First-principles data

Formula, Space group, System, Theory, Electronic specific heat coefficient C_el/T [mJ/(mol K²)]
Nb2MnFeIr2Al2, P-4m2, -, PBEsol+DMFT, 35.024
MgNi2AuN, P4/mmm, -, PBEsol+DMFT, 11.495
Pd2Au3NiIn3, P-62m, at 5 GPa, PBEsol+DMFT, 12.483
CrRh8, I4/mmm, -, PBEsol+DMFT, 28.341
HfVSe2S2, P3m1, superlattice period 4 + 4, PBEsol+DMFT, 33.762
Ba2ZrNbO6, Fm-3m, at 6 GPa, PBEsol+DMFT, 8.31
HfZr2CoNi2Al3, Amm2, (001) in-plane biaxial strain of +2%, PBEsol+DMFT, 16.533
Ti2Ir, I4/mmm, -, PBEsol+DMFT, 3.309
HfZrVSe6, R3, -, PBEsol+DMFT, 51.957
TiAl3-type VPt3, -, "ε_[110] = -0.75%, uniaxial", PBEsol+DMFT, 17.320
CoGa, P213, -, PBEsol+DMFT, 5.142
ZrWFe2, P4/mmm, -, PBEsol+DMFT, 36.372
LaNiSiN, P4/nmm, -, PBEsol+DMFT, 4.436
Co2PdPtNi8, C2/m, -, PBEsol+DMFT, 266.4
Cr3Ge, P63/mmc, -, PBEsol+DMFT, 12.048
ScHf4Fe5, P4/mmm, -, PBEsol+DMFT, 7.85